Crystal  Symmetry  System  Theory  Remark  Result
tetragonal Ni3P(100)/tetragonal BiOCl(001)  -  -  r2SCAN+rVV10 with HSE06 band edges  this method failed a lab check: a barrier's change between two metals on one substrate  electron barrier -0.314 eV; hole barrier 3.68 eV
RhCo  P4mm  (110) surface, 3.7 Å film  r²SCAN  doubtful: it includes the strain energy of another functional's geometry  surface energy 2.24 J/m2